First-principles data

r2SCAN meta-GGA run on Pb2Ga2Ba3 (space group Immm) finished: ρ × λ (worst axis) = 267 ×10⁻¹⁶ Ω m²
r2SCAN meta-GGA run on Au2Sr3 (space group P4/mbm) finished: ρ × λ (worst axis) = 26.6 ×10⁻¹⁶ Ω m²